Computed values

- Li2SrAuSb (space group I4mm): DFT-r2SCAN unit cell volume (Z = 2) 241.1 Å³
- Ba2Cu2AsSbF2 (space group P4mm): DFT-PBEsol volume of the unit cell 167.2 Å³, number of formula units Z 1
- kesterite-type MgCu2SnSe4: DFT-r2SCAN unit cell volume (16 atoms) 384.0 Å³
- TlGaBr2F2 (space group P4/mmm): DFT-r2SCAN unit cell volume 132.9 Å³, number of atoms in the cell 6
- C2H6Se6 (space group P21/c): r2SCAN+D3(BJ) unit cell volume 520.9 Å³, number of formula units Z 2
- ReFeNi2 (space group C2/m): DFT-r2SCAN volume of the unit cell (144 atoms) 1747 Å³
- GeO2 (space group P6322): DFT-PBEsol unit cell volume 211.1 Å³, number of formula units Z 4, volume per atom 17.59 Å³
- TiZr5N5 (space group C2/m): DFT-r2SCAN unit cell volume 280.0 Å³, number of formula units Z 2
- Fe2SiO4 (space group Pnma): DFT-r2SCAN volume of the conventional unit cell (28 atoms) 303.8 Å³, volume per atom 10.85 Å³
- Ba3Bi2S8 (space group P-3m1): DFT-r2SCAN cell volume (13 atoms) 390.8 Å³
- RbFeMo2O8 (space group P-3m1): rev-vdW-DF2 conventional cell volume 209.8 Å³, number of formula units Z 1
- NdNi2Sb2 (space group I4/mmm): DFT-r2SCAN unit cell volume 200.5 Å³, number of formula units Z 2
- Ga2Se3S2 (space group Cm): MACE-MPA-0+D3(BJ) (machine-learned potential) unit cell volume (14 atoms) 329.4 Å³
- HfZrSe4 (space group C2/m): PBE+D3(BJ) conventional cell volume (12 atoms) 291.4 Å³
- chalcopyrite CdGeAs2 (space group I-42d): DFT-PBEsol unit cell volume 399.8 Å³, number of atoms in the cell 16
- Mo3GaC2 (space group P63/mmc): DFT-r2SCAN cell volume (Z = 2) 148.4 Å³, volume per atom 12.37 Å³
- Co(O2)F4 (space group P-1): r2SCAN+U+rVV10 unit cell volume (7 atoms) 86.10 Å³, volume per atom 12.30 Å³
- YScO3 (space group Ibca): DFT-r2SCAN cell volume 1071 Å³, number of formula units Z 16, volume per atom 13.39 Å³
- BiCoGaO6 (space group P1): r2SCAN+U+rVV10 unit cell volume (Z = 4) 472.7 Å³
- Nb2Au (space group I4/mcm): DFT-r2SCAN unit cell volume (Z = 4) 220.2 Å³
- CuGaTeS (space group I212121): DFT-r2SCAN unit cell volume (Z = 4) 363.7 Å³
- ZrAgAl (space group P-6m2): MACE-MPA-0 (machine-learned potential) volume of the unit cell 56.58 Å³, number of atoms in the cell 3
- Ir2CoNiAl4 (space group P4mm): DFT-HSE06 volume of the conventional unit cell (Z = 1) 100.9 Å³
- PdTe2 (space group P-3m1): DFT-r2SCAN unit-cell volume 75.15 Å³, number of atoms in the cell 3
- SrRuSi3 (space group I4mm): PET-OMat-S (machine-learned potential) unit cell volume 183.9 Å³, number of atoms in the cell 10
- C16H22CdN4O8 (space group P-1): r2SCAN+rVV10 unit cell volume 465.1 Å³, number of atoms in the cell 51
- InSb (space group I41/amd): DFT-r2SCAN volume of the conventional unit cell (Z = 4) 218.0 Å³, volume per atom 27.25 Å³
- ZnTe (space group P63mc): SevenNet-l3i5+D3(BJ) (machine-learned potential) conventional cell volume (Z = 6) 340.0 Å³
- Ga4N3As (space group P3m1): DFT-PBEsol cell volume (8 atoms) 110.0 Å³
- LaTaON2 (space group Pna21): rev-vdW-DF2 volume of the conventional unit cell (20 atoms) 265.6 Å³
- Sn7Ge4Si (space group P3m1): GFN1-xTB (tight binding) cell volume V 350.7 Å³, number of formula units Z 1
- Y4ZrIn3 (space group P-31m): DFT-r2SCAN unit cell volume 448.2 Å³, number of formula units Z 2, volume per atom 28.01 Å³